DFT results

Q: What does r2SCAN+D4 give for YCu2 [#74]?
A: The unit cell volume (Z = 4) is 209.2 Å³ and the volume per atom is 17.43 Å³.

Q: What does r2SCAN give for Sr4ZnIn [P4/mmm]?
A: The unit cell volume is 234.3 Å³, the number of formula units Z is 1 and the volume per atom is 39.05 Å³.

Q: What does BLYP give for Sn6Se5Te [#12]?
A: The unit cell volume (Z = 2) is 751.1 Å³ and the volume per atom is 31.30 Å³.

Q: What does PBEsol give for Co2ZrSn2 [#139]?
A: The unit cell volume is 174.6 Å³ and the number of formula units Z is 2.

Task: estimate the r2SCAN result for ordered CdGe0.5Si0.5As2 [#82].
Answer: unit cell volume (16 atoms) 393.6 Å³ and volume per atom 24.60 Å³

Q: What does WC give for PtHgF6 [#148]?
A: The unit cell volume (hexagonal axes) is 316.3 Å³, the number of atoms in the cell is 24 and the volume per atom is 13.18 Å³.

Q: What does PBE+D3(BJ) give for AlB3N3P [Cm]?
A: The unit cell volume (16 atoms) is 176.2 Å³.

Task: estimate the optB86b-vdW result for Sc2InAlN4 [#166].
Answer: unit cell volume (hexagonal axes) 263.5 Å³ and number of formula units Z 3